Simulation summary

At the r2SCAN+rVV10 level, zirconium(IV) pyrophosphate (ZrP2O7) (space group Pnnm, orthorhombic) shows a magnetic moment of 0.00 μB/atom.

At the r2SCAN+U+rVV10 level, CsPbMnCl6 (space group P1, triclinic) shows a magnetic moment of 0.44 μB/atom.

According to r2SCAN+rVV10, Sr3Ca2Ir (space group C2/c, monoclinic) has a magnetic moment of 0.03 μB/atom.

According to r2SCAN+rVV10, SiSb4 (space group P2/c) has a magnetic moment of 0.00 μB/atom.

According to r2SCAN+rVV10, RuBr4F6 (space group P21/c, monoclinic) has a magnetic moment of 0.00 μB/atom.

According to hybrid DFT (HSE06), CuNbMoTe4 (space group Pbcm) has a magnetic moment of 0.00 μB/atom.

At the r2SCAN+rVV10 level, C6H8Mn3O10P2 (space group P21/c) shows a magnetic moment of 0.17 μB/atom.

At the r2SCAN+U level, Mg2VF6 (space group P42/mnm, tetragonal) shows a magnetic moment of 0.33 μB/atom.

At the vdW-DF2 level, gamma′-Ni3Al (space group Pm-3m) (+1.6% uniaxial strain along [111], other dimensions held) shows a magnetic moment of 0.17 μB/atom. As measured, unstrained Ni3Al (L12, Pm-3m) has a saturation moment per atom of 0.0575 μB.

At the DFT (PBEsol) level, ZrMnZn3Hg (space group R3m, rhombohedral) shows a magnetic moment of 0.20 μB/atom.

At the r2SCAN+rVV10 level, SiTeO5 (space group Fddd, orthorhombic) shows a magnetic moment of 0.00 μB/atom.

According to r2SCAN+rVV10, Sn3Se7 (space group C2/m) has a magnetic moment of 0.00 μB/atom.